compound & space group & system & functional & remark & result \\
\hline
rocksalt CaO & - & +3.6% biaxial strain in the (001) plane & PET-MAD-S 1.6 (machine-learned potential) & - & energy relative to the unstrained structure 23.57 meV/atom; average of the two in-plane principal stresses (tension taken as positive) 6.930 GPa \\
zincblende ZnSe & - & -0.75% biaxial strain in the (001) plane & PET-MAD-S 1.6 (machine-learned potential) & - & energy relative to the unstrained structure 0.586 meV/atom; average of the two in-plane principal stresses (tension taken as positive) -0.590 GPa \\
NaZnAs & P4/nmm, no. 129 & -2.25% biaxial strain in the (001) plane, other dimensions held & PET-MAD-S 1.6+D3(BJ) (machine-learned potential) & - & energy relative to the unstrained structure 7.946 meV/atom; average of the two in-plane principal stresses (tension taken as positive) -3.108 GPa \\
L12 Cu3Ag & Pm-3m & -1% biaxial strain in the (001) plane & PET-OMat-S (machine-learned potential) & - & energy relative to the unstrained structure 0.887 meV/atom; average of the two in-plane principal stresses (tension taken as positive) -1.106 GPa \\
ordered Si$_{0.5}$Ge$_{0.25}$Sn$_{0.25}$ & P$\bar{4}$m2, no. 115 & -1% biaxial strain in the (001) plane & GFN1-xTB (tight binding) & - & energy relative to the unstrained structure 1.490 meV/atom; average of the two in-plane principal stresses (tension taken as positive) -0.966 GPa \\
antifluorite K$_{2}$Te & - & -1% uniaxial strain along [001] & WC & - & energy relative to the unstrained structure 0.271 meV/atom; stress along the uniaxial loading direction (positive for tension) -0.195 GPa \\
ordered Sn$_{0.25}$Si$_{0.75}$ & P$\bar{4}$m2, no. 115 & -2.4% uniaxial strain along [100] & r2SCAN & - & energy relative to the unstrained structure 5.977 meV/atom; stress along the uniaxial loading direction (positive for tension) -3.467 GPa \\
alpha-quartz SiO$_{2}$ & P3$_{1}$21, no. 152 & +1% biaxial strain in the (0001) plane, other dimensions held & non-SCC DFTB (tight binding) & - & energy relative to the unstrained structure 0.586 meV/atom; average of the two in-plane principal stresses (tension taken as positive) 0.737 GPa \\
fluorite-type SrCl$_{2}$ & - & +2% biaxial strain in the (001) plane & LAK & - & energy relative to the unstrained structure 5.330 meV/atom; average of the two in-plane principal stresses (tension taken as positive) 1.648 GPa \\
2H graphite (C) & - & +0.5% biaxial strain in the (0001) plane & optB88-vdW & - & energy relative to the unstrained structure 1.497 meV/atom; average of the two in-plane principal stresses (tension taken as positive) 6.023 GPa \\
Au$_{2}$PbS$_{3}$ & Cc, no. 9 & +1% uniaxial strain along [010] & PET-OMat-S (machine-learned potential) & doubtful & energy relative to the unstrained structure 0.087 meV/atom; stress along the uniaxial loading direction (positive for tension) 0.079 GPa \\
Mn3Co2Ni7 & P2/m & -1.6% biaxial strain in the (001) plane & MACE-MPA-0 (machine-learned potential) & - & energy relative to the unstrained structure 6.906 meV/atom; average of the two in-plane principal stresses (tension taken as positive) -6.179 GPa \\
ordered In$_{0.5}$Al$_{0.5}$N & P3m1, no. 156 & +1.6% biaxial strain in the (0001) plane & r2SCAN & - & energy relative to the unstrained structure 6.535 meV/atom; average of the two in-plane principal stresses (tension taken as positive) 5.019 GPa \\
MgCdHgSe$_{3}$ & P3m1, no. 156 & +0.8% biaxial strain in the (11-20) plane & PBEsol & - & energy relative to the unstrained structure 0.754 meV/atom; average of the two in-plane principal stresses (tension taken as positive) 0.599 GPa \\
CdZn5S6 & P3m1 & +3% biaxial strain in the (0001) plane & Stillinger-Weber (force field) & - & energy relative to the unstrained structure 15.56 meV/atom; average of the two in-plane principal stresses (tension taken as positive) 4.186 GPa \\
gamma TiAl & - & -1.5% biaxial strain in the (001) plane & r2SCAN & doubtful & energy relative to the unstrained structure 4.490 meV/atom \\